When NaS2Sb (space group #1) is calculated with r2SCAN meta-GGA, the density is 3.49 g/cc, the signed distance to the hull of all other phases (positive above) is 21 meV atom⁻¹ and the cohesive energy (E_coh) is 3.17 eV per atom. Experiment gives NaS2Sb (β, NaCl type, high-temperature modification, Fm-3m) a density of 3.6 g/cm³ (X-ray density).
We ran r²SCAN+rVV10 on amorphous germanium-tellurium-sulfur (20 at.% Ge, 58 at.% Te and 22 at.% S) (remark: a learned potential made the glass) and found that its density is 4.80 g/cc.
When Ag3Bi3Se8Ti (space group #166) is calculated with r²SCAN+rVV10 (remark: without LO-TO splitting), the highest Γ-point phonon frequency is 205 cm⁻¹.
We ran r2SCAN meta-GGA on C8H20Br4N2Pb (space group #14) and found that its non-SOC r2SCAN band gap is 2.96 eV.
When AsNiSe (space group #31) is calculated with r²SCAN+rVV10, the elastic shear modulus is 54 GPa and the modulus of elasticity is 141 GPa.
We ran r²SCAN with spin–orbit coupling on hole-type charge carriers in BiO3Y (space group #62) and found that its thermoelectric power (TEP) at 600 K with doping of 1e+18 per cubic centimetre is 650 μV K⁻¹, its thermoelectric power (TEP) at 600 K with doping of 1e+19 per cubic centimetre is 452 μV K⁻¹, its thermoelectric power (TEP) at 600 K with doping of 1e+20 per cubic centimetre is 260 μV K⁻¹ and its thermoelectric power (TEP) at 600 K with doping of 1e+21 per cubic centimetre is 107 μV K⁻¹.
When NiScSe (space group #11) is calculated with r²SCAN+rVV10, the enthalpy of formation is -1.23 eV per atom.
When GaHf2N (space group #160) (P = 5 GPa) is calculated with DFT (PBEsol), the cell volume per atom is 14.7 A^3/atom.